AgPdSnSe4 (space group Imma, No. 74) by r²SCAN -> formation energy relative to the convex hull 8 meV atom⁻¹, energy of cohesion 3.24 eV atom⁻¹, electronic DOS g(E_F) 0.34 per eV per atom, bare electronic specific heat coefficient γ 5.53 mJ/(mol K²), ρ 6.42 g/cc, formation energy E_f calculated with spin–orbit coupling (SOC) -0.332 eV atom⁻¹
fluorite-type cobalt disilicide (CoSi2) (space group Fm-3m, No. 225) by PBEsol+DMFT -> Sommerfeld coefficient 2.559 mJ/(mol K²); vs experiment: Sommerfeld coefficient 3.69 mJ/(mol K²) (low-temperature specific heat)
PrYbSe3 (space group Cmcm, No. 63) by r2SCAN+rVV10 (remark: 4f levels left out) -> electronic DOS g(E_F) 0.30 per eV per atom, bare electronic specific heat coefficient γ 3.50 mJ/(mol K²), ρ 6.93 g/cc, net magnetic moment excluding Pr 4f moments 0.00 μB per formula unit, formation energy E_f calculated with spin–orbit coupling (SOC) -2.070 eV atom⁻¹
half-Heusler TiNiGe (space group F-43m, No. 216) by PBEsol -> average linear thermal expansion coefficient at 300 K 7.999 10⁻⁶/K, mean Gruneisen parameter ⟨γ⟩ (300 K) 1.499, C_p at 300 K 68.31 J/(mol K), S_298.15 76.26 J/(mol K)
Sr4BiO7 (space group P21, No. 4) by r²SCAN -> Cv (T = 50 K) 61 J/(mol K), Cv (T = 100 K) 140 J/(mol K), Cv (T = 200 K) 223 J/(mol K), Cv (T = 298 K) 258 J/(mol K), Cv (T = 600 K) 287 J/(mol K), Cv (T = 1000 K) 295 J/(mol K)
RhSn (space group C2/m, No. 12) by PBEsol+DMFT -> Sommerfeld coefficient 1.308 mJ/(mol K²)
LaFe2GeC (space group Cmcm) by r²SCAN -> formation energy relative to the convex hull 109 meV atom⁻¹, energy of cohesion 5.22 eV atom⁻¹, electronic DOS g(E_F) 0.31 per eV per atom, bare electronic specific heat coefficient γ 3.65 mJ/(mol K²), ρ 6.98 g/cc
Y2Cr2C3 (space group C2/m, No. 12) by PBEsol+DMFT -> Sommerfeld coefficient 13.307 mJ/(mol K²)
Au8Ga (space group Immm) by r²SCAN -> formation energy relative to the convex hull 35 meV atom⁻¹, energy of cohesion 3.37 eV atom⁻¹, electronic DOS g(E_F) 0.29 per eV per atom, bare electronic specific heat coefficient γ 6.30 mJ/(mol K²), ρ 17.5 g/cc, formation energy E_f calculated with spin–orbit coupling (SOC) -0.018 eV atom⁻¹
pyrostilpnite silver thioantimonite (Ag3SbS3) by r²SCAN -> phonon contribution to the entropy (T = 50 K) 65.8 J/(mol K), phonon contribution to the entropy (T = 100 K) 134.4 J/(mol K), phonon contribution to the entropy (T = 200 K) 230.3 J/(mol K), phonon contribution to the entropy (T = 298 K) 294.0 J/(mol K), phonon contribution to the entropy (T = 600 K) 412.3 J/(mol K), phonon contribution to the entropy (T = 1000 K) 500.5 J/(mol K); vs experiment: Ag3SbS3 (R3c): standard entropy 309.2 J/(mol K) (298 K, EMF)
niobium disulfide (NbS2) (space group C2/m, No. 12) by PBEsol+DMFT -> Sommerfeld coefficient 5.490 mJ/(mol K²); vs experiment: NbS2 (phase not stated): Sommerfeld coefficient 10.71 mJ/(mol K²)
In2MoO5 (space group C2/c, No. 15) by PET-OMat, harmonic, on a structure that the potential relaxed and DFT didn't -> upper edge divided by lower edge of the lowest-frequency gap in the phonon spectrum computed with a machine-learning force field (1 without a gap) 1.07, ZPE (MLIP) 60.5 meV atom⁻¹, vibrational contribution to the entropy at T = 298 K (ML potential) 170.4 J/(mol K)